Calculated properties

## DyAg2In [Fm-3m]
PBEsol results
remark: doubtful: the cells may be in different spin or electronic states, so their differences needn't come from the stated change
DOS within ~0.4 eV of E_F: 1.746 states/eV per atom
near-E_F spin polarization: -77.16 %

## Hf2ZrTi3N6 [C2/m, monoclinic], uniaxial strain ε = +1.6% along [100]
r2SCAN results
DOS within ~0.4 eV of E_F: 0.389 states/eV per atom
strain energy: 3.259 meV per atom
σ (uniaxial, tension positive): 6.145 GPa

## Hf2Zr2CuZnGa2 [R3m, rhombohedral], 4/4 superlattice
PBEsol results
DOS within ~0.4 eV of E_F: 0.670 states/eV per atom

## HfPd [P4/nmm, tetragonal]
HSE06 results
remark: doubtful: the average over energy may be far from the value at the Fermi level itself, and can even change the other way
DOS within ~0.4 eV of E_F: 0.653 states/eV per atom